DFT results

CaLaSn (I4/mmm) by r2SCAN meta-GGA => states at Fermi level with spin-orbit coupling 0.27 per eV per atom
La3ReO8 (Cmcm), holes by r2SCAN+SOC => highest power factor over relaxation time (300 K) 15 ×10¹⁰ W/(m K² s), highest power factor over relaxation time (600 K) 21 ×10¹⁰ W/(m K² s), highest power factor over relaxation time (900 K) 20 ×10¹⁰ W/(m K² s)